Simulation summary

rock salt zinc(II) oxide by PBEsol+D3(BJ) → unit cell volume 75.98 Å³, number of formula units Z 4, volume per atom 9.497 Å³
aluminum by DFT (PBEsol) → cell volume V 64.69 Å³, number of atoms in the cell 4
Sc2Al3Si2 in C2/m, No. 12 by r2SCAN meta-GGA → volume of the unit cell 236.7 Å³, number of formula units Z 2
Li2MnZnP2 in P4/nmm, No. 129 by r2SCAN+rVV10 → cell volume V 192.8 Å³, number of atoms in the cell 12
ZnCdHg2SeS2Te in Pm, No. 6 by PET-OMat-S (machine-learned potential) → cell volume V 225.4 Å³, number of formula units Z 1, volume per atom 28.18 Å³
WTa5Al2 in P-4m2, No. 115 by EAM (force field) → unit cell volume 146.0 Å³, number of atoms in the cell 8
Tl2HfI6 in P4/mnc by r2SCAN+rVV10 → conventional cell volume 702.5 Å³, number of formula units Z 2
2H-zinc(II) sulfide by AM05 → cell volume V 77.49 Å³, number of formula units Z 2, volume per atom 19.37 Å³
Mg17Zn12 in I-43m, No. 217 by r2SCAN meta-GGA → unit cell volume 1054 Å³, number of atoms in the cell 58
zinc(II) selenide in Fm-3m, No. 225 by DFT-LDA → volume of the conventional unit cell 141.3 Å³, number of atoms in the cell 8
Pt3NiTi2Si2 in Pm, No. 6 by DFT (PBEsol) → unit cell volume (Z = 1) 114.9 Å³
CoPt2Ni3 in P3m1 by EAM (force field) → unit cell volume (6 atoms) 73.06 Å³
Zn2InSb2 in I4/mmm, No. 139 by r2SCAN-L → cell volume (Z = 2) 256.6 Å³
Ba3ScAlO6 in Cmcm, No. 63 by DFT (PBEsol) → cell volume V (Z = 4) 681.8 Å³, volume per atom 15.50 Å³
MoVIr2 in P4/mmm, No. 123 by optB86b-vdW → cell volume V 57.05 Å³, number of formula units Z 1
SrGaSiH in P3m1, No. 156 by DFT-LDA → cell volume V 69.98 Å³, number of formula units Z 1
V6MoW3 in Amm2, No. 38 by PET-MAD-S 1.6 (machine-learned potential) → volume of the conventional unit cell (20 atoms) 288.5 Å³, volume per atom 14.42 Å³
KSmSe2 in R-3m, No. 166 by r2SCAN+rVV10 → volume of the conventional unit cell (hexagonal axes, 12 atoms) 355.6 Å³
NaLiSb4 in C2/m, No. 12 by HSE06 hybrid DFT → unit cell volume (24 atoms) 722.9 Å³
Sn6SiO8 in F-43m, No. 216 by HSE06 hybrid DFT → conventional cell volume (60 atoms) 1118 Å³, volume per atom 18.64 Å³
BaNiGe2 in R-3m, No. 166 by BLYP → unit cell volume (hexagonal axes, Z = 3) 286.6 Å³
K5PdSb2 in R-3m, No. 166 by r2SCAN meta-GGA → volume of the unit cell (hexagonal axes) 865.0 Å³, number of atoms in the cell 24
PbMgNiO4 in Imma by r2SCAN+U → unit cell volume 341.6 Å³, number of formula units Z 4
RbNa2H3 in Immm, No. 71 by HSE06 hybrid DFT → volume of the conventional unit cell (Z = 2) 221.8 Å³